DFT results

When Cu2HgI2Cl2 in #3 is calculated with r2SCAN+rVV10, the field gradient Vzz (I) is 51.2 ×10²¹ V/m², the field gradient's asymmetry (I) is 0.63, the quadrupole coupling size (I) is 852 MHz, the highest NQR line (I) is 240 MHz, the field gradient Vzz (Cl) is -8.18 ×10²¹ V/m² and the field gradient's asymmetry (Cl) is 0.32.
When C5H4CdN10 in P-1 is calculated with r2SCAN+rVV10, the field gradient Vzz (Cd) is -3.59 ×10²¹ V/m² and the field gradient's asymmetry (Cd) is 0.95.
We ran r2SCAN+rVV10 on Ba3YScS6 in #167 and found that its field gradient Vzz (Sc) is -0.92 ×10²¹ V/m², its field gradient's asymmetry (Sc) is 0.00, its quadrupole coupling size (Sc) is 4.91 MHz, its highest NQR line (Sc) is 1.05 MHz, its field gradient Vzz (S) is 0.80 ×10²¹ V/m² and its field gradient's asymmetry (S) is 0.44.
We ran r2SCAN+rVV10 on Mg5O4(OH)2 in #164 and found that its field gradient Vzz (H) is 4.62 ×10²¹ V/m², its field gradient's asymmetry (H) is 0.00, its quadrupole coupling size (H) is 0.319 MHz and its highest NQR line (H) is 0.240 MHz.
When KCdCrF6 in #163 is calculated with r2SCAN+U, the field gradient Vzz (Cr) is 0.33 ×10²¹ V/m², the field gradient's asymmetry (Cr) is 0.00, the quadrupole coupling size (Cr) is 1.21 MHz, the highest NQR line (Cr) is 0.607 MHz, the field gradient Vzz (F) is 6.96 ×10²¹ V/m² and the field gradient's asymmetry (F) is 0.87.
When YMg5Rh6 in #65 is calculated with r²SCAN, the field gradient Vzz (Y) is 0.40 ×10²¹ V/m² and the field gradient's asymmetry (Y) is 0.13.
When Nb2VAlB8 in #191 is calculated with r²SCAN, the field gradient Vzz (Nb) is 4.38 ×10²¹ V/m², the field gradient's asymmetry (Nb) is 0.00, the quadrupole coupling size (Nb) is 33.9 MHz, the highest NQR line (Nb) is 5.65 MHz, the field gradient Vzz (V) is 1.92 ×10²¹ V/m² and the field gradient's asymmetry (V) is 0.00.
We ran r2SCAN+rVV10 on C6H4BF3O2 in P21/c and found that its field gradient Vzz (B) is 2.90 ×10²¹ V/m², its field gradient's asymmetry (B) is 0.27, its quadrupole coupling size (B) is 2.84 MHz and its highest NQR line (B) is 1.44 MHz.